Computed values

formula & symmetry & theory & remark & average altermagnetic splitting ⟨ΔE⟩ from HSE06 [eV] \\
\hline
OsVO4 & I41md & HSE06 & - & 0.102 \\
inverse trirutile Cr2WO6 & P42/mnm & a test of r2SCAN+U's magnetic order (no splitting calculated) & - & 0.000 \\
Cu$_2$BeO$_3$ & Cmc2$_1$, orthorhombic & a test of r2SCAN+U's magnetic order (no splitting calculated) & not an altermagnet & 0.000 \\
FeO & C2/c & a test of r2SCAN+U's magnetic order (no splitting calculated) & - & 0.000 \\